Calculated properties

With DFT (r2SCAN), we obtain for the osmium palladium silicide Os15PdSi16 (R3, no. 146) a mean linear thermal expansion coefficient at 300 K within the full quasi-harmonic approximation (r2SCAN) of 4.5 ×10⁻⁶ K⁻¹ and an absolute ratio of negative- to positive-Grüneisen mode contributions to thermal expansion at 300 K, calculated with r²SCAN of 0.00 %.